formula  space group  theory  result
trigonal rubidium hexachloroplumbate(IV) (Rb2PbCl6)  P-3m1, #164  DFT-PBEsol  conventional cell volume (9 atoms) 267.3 Å³; volume per atom 29.70 Å³
RaMgCr2O8  P-3m1  DFT-r2SCAN  conventional cell volume 191.9 Å³; number of formula units Z 1
orthorhombic Fe5Si3  Pbam, #55  DFT-r2SCAN  conventional cell volume 179.8 Å³; number of formula units Z 2
Rb2CdO2  Ibam  DFT-r2SCAN  conventional cell volume (20 atoms) 425.6 Å³
tetragonal SnZnSe2  I-42d, #122  DFT-PBEsol  conventional cell volume (Z = 4) 391.9 Å³
tetragonal potassium metaniobate  -  DFT-PBEsol  conventional cell volume 63.96 Å³; number of atoms in the cell 5; volume per atom 12.79 Å³
cubic Ba2GaNbO6  Fm-3m, #225  r2SCANh  conventional cell volume 520.4 Å³; number of atoms in the cell 40
Sc6RuIn2  P-62m  DFT-r2SCAN  conventional cell volume 203.3 Å³; number of atoms in the cell 9